Computed values

With HSE06 hybrid DFT, we obtain for Fe2 Ga3 Mn3 Ni3 Ru1 (Imm2, No. 44) (remark: doubtful) a volume of the conventional unit cell (24 atoms) of 312.2 Å³.

Calculations on Mo2 S3 Se1 (P3m1, No. 156) with DFT-LDA yield a volume of the unit cell of 105.4 Å³, a number of formula units Z of 1 and a volume per atom of 17.57 Å³.

With r2SCAN meta-GGA, we obtain for Hf1 Si1 Ti1 (Ima2, No. 46) a unit cell volume of 204.6 Å³, a number of formula units Z of 4 and a volume per atom of 17.05 Å³.

Calculations on Co3 Nb5 Ni3 Ti1 (Imm2, No. 44) with PET-OMat-S (machine-learned potential) yield a cell volume V (24 atoms) of 341.3 Å³.

Calculations on BiTe (Fm-3m) with DFT-LDA yield a volume of the unit cell of 254.7 Å³ and a number of formula units Z of 4.

Calculations on As1 Hg1 Sb1 Sn1 (Cc, No. 9) with r2SCAN+rVV10 yield a unit cell volume of 497.1 Å³ and a number of atoms in the cell of 16.

Calculations on LuScTe2 (P-3m1) with r2SCAN meta-GGA yield a unit cell volume (Z = 1) of 106.8 Å³.

Calculations on Li5 Na1 P2 (P3m1, No. 156) with DFT (PBEsol) yield a conventional cell volume of 128.7 Å³ and a number of formula units Z of 1.

With MACE-MPA-0 (machine-learned potential), we obtain for C1 Cd1 Zn1 Zr4 (P-1, No. 2) a unit cell volume of 267.6 Å³ and a number of formula units Z of 2.

With EAM (force field), we obtain for Ag5 Pt1 (Pmmm, No. 47) a volume of the unit cell (6 atoms) of 97.90 Å³ and a volume per atom of 16.32 Å³.

Calculations on Al1 V1 (P-6m2, No. 187) with rVV10 yield a unit-cell volume of 29.08 Å³ and a number of atoms in the cell of 2.

With PET-OMat-S (machine-learned potential), we obtain for Au1 Bi1 Sn1 (P3m1, No. 156) a cell volume (3 atoms) of 82.54 Å³.

Calculations on Cs1 Li1 Mg1 S2 (C2/m, No. 12) with r2SCAN meta-GGA yield a cell volume V (Z = 4) of 503.2 Å³.

Calculations on Sc6Ru3Ir2 (Immm) with HSE06 hybrid DFT yield a unit cell volume of 388.2 Å³, a number of formula units Z of 2 and a volume per atom of 17.65 Å³.

Calculations on Nb2NiSi2 (C2/m) with r2SCAN+rVV10 yield a volume of the unit cell (Z = 2) of 140.5 Å³.

Calculations on double perovskite Ba2MoNiO6 (Fm-3m) with CHGNet 0.3.0 (machine-learned potential) (remark: not the ground state) yield a unit cell volume (Z = 4) of 549.8 Å³.

Calculations on Au2 S2 Sb1 (C2/m, No. 12) with r2SCAN+rVV10 yield a unit cell volume of 484.4 Å³, a number of formula units Z of 4 and a volume per atom of 24.22 Å³.

Calculations on Ge5 Se5 Sn1 Te1 (P3m1, No. 156) with PET-OMat-S (machine-learned potential) yield a volume of the conventional unit cell of 304.4 Å³ and a number of atoms in the cell of 12.

With vdW-DF-cx, we obtain for γ-Si3N4 (Fd-3m, No. 227) a conventional cell volume of 468.2 Å³ and a number of formula units Z of 8.

Calculations on As2 Te2 Ti1 Zr1 (Imm2, No. 44) with DFT (PBEsol) yield a unit-cell volume of 250.3 Å³ and a number of formula units Z of 2.

Calculations on Co1 Fe6 Mn3 Ni6 (I4mm, No. 107) with MACE-MPA-0 (machine-learned potential) yield a conventional cell volume of 371.5 Å³ and a number of atoms in the cell of 32.

With DFT (PBEsol), we obtain for C8 Nb1 Si7 (P3m1, No. 156) a unit cell volume of 172.6 Å³ and a number of atoms in the cell of 16.

With DFT (PBEsol), we obtain for Be2Cd2STe3 (P-4m2) a cell volume of 202.5 Å³ and a number of atoms in the cell of 8.

Calculations on Be6 N8 Si3 (P-4m2, No. 115) with DFT (PBE) yield a unit cell volume (17 atoms) of 162.2 Å³.

Calculations on Hf2 Ni1 Pd1 Ti2 (Pmn2_1, No. 31) with r2SCAN meta-GGA yield a unit cell volume (12 atoms) of 208.8 Å³.

Calculations on Al1 Ga3 In1 N5 (R3m, No. 160) with PET-OMat-S (machine-learned potential) yield a unit cell volume (hexagonal axes) of 370.5 Å³ and a number of formula units Z of 3.

Calculations on Mg1 O8 Zn7 (C2/m, No. 12) with PET-OMAD-S (machine-learned potential) yield a volume of the unit cell of 309.4 Å³ and a number of formula units Z of 2.

Calculations on Bi1 Cu1 F6 (R-3, No. 148) with r2SCAN meta-GGA yield a unit cell volume (hexagonal axes) of 267.1 Å³, a number of formula units Z of 3 and a volume per atom of 11.13 Å³.

Calculations on Ga2 Ni5 Zn3 (C2/m, No. 12) with r2SCAN meta-GGA yield a unit cell volume of 234.0 Å³ and a number of atoms in the cell of 20.

With BLYP, we obtain for Hf1 N1 W2 (Cmmm, No. 65) a unit cell volume (8 atoms) of 122.4 Å³.

With HSEsol, we obtain for β-Zn3(PO4)2 a volume of the unit cell of 578.2 Å³ and a number of atoms in the cell of 52.

Calculations on Br2 Ca1 Zn1 (R-3m, No. 166) with r2SCAN meta-GGA (remark: doubtful: two programs disagree under PBEsol) yield a volume of the unit cell (hexagonal axes, 12 atoms) of 507.2 Å³ and a volume per atom of 42.27 Å³.